Computed values

## InP1−xSbx (x = 0.511) in F-43m, randomly substituted solid solution
r2SCAN+rVV10 results
V/N: 30 Å³ per atom

## In2Zr2Se3S3 in Pm, +3% biaxial strain in the (001) plane, other dimensions held
HSE06 results
calculated energy gap: 0.0 eV

## sodium iron nitride NaFe4N4 in P1
r²SCAN results
D_calc: 4.89 g/cm3
formation energy with respect to competing phases: 20 meV atom⁻¹
cohesive energy of the solid: 4.48 eV/atom

## Zr2SeS3 in Pmn21
r2SCAN+SOC results
remark: The undoped crystal's own electrons and holes change the coefficient by 10 μV/K or more up to 10¹⁸ per cm³ at 900 K, and the second set's often at heavier doping and lower temperature too. Those values hang on the gap, and on giving electrons and holes the same relaxation time. r2SCAN usually makes a gap too narrow. HSE06 gives these bands a gap of 1.45 eV
a-axis electrical conductivity per relaxation time σ/τ of the undoped material at 600 K: 0.00057 ×10¹⁸ per Ω m s
a-axis electrical conductivity per relaxation time σ/τ of the undoped material at 900 K: 0.034 ×10¹⁸ per Ω m s
intrinsic electrical conductivity in the b direction divided by the relaxation time at 600 K: 0.00054 ×10¹⁸ per Ω m s
intrinsic electrical conductivity in the b direction divided by the relaxation time at 900 K: 0.031 ×10¹⁸ per Ω m s
undoped electrical conductivity over relaxation time along the c axis at 600 K: 0.00033 ×10¹⁸ per Ω m s
undoped electrical conductivity over relaxation time along the c axis at 900 K: 0.017 ×10¹⁸ per Ω m s

## copper magnesium nickel oxide CuMg30NiO32 in P4/mmm
HSE06 results
maximum absolute site-projected moment within Ni spheres: 1.68 μ_B
maximum absolute site-projected moment within Cu spheres: 0.77 μ_B

## hafnium indium gallium boride Hf3InGaB3 in P321
r²SCAN results
enthalpy of formation: -0.7 eV/atom

## intermetallic YInSn2 in P4/mmm
PBEsol results
V/N: 25 Å³ per atom

## intermetallic Sc2PtCu2 in Immm
r²SCAN results
unscreened intraband plasma energy: 4.33 eV
lowest bare plasma energy over all polarisations: 3.76 eV
lowest bulk plasmon energy: 12.41 eV
plasmonic figure of merit −ε′/ε″ at 633 nm: 0.23
α_s (opaque sample): 43 %
visible transmittance T_vis at a film thickness of 10 nm: 32 %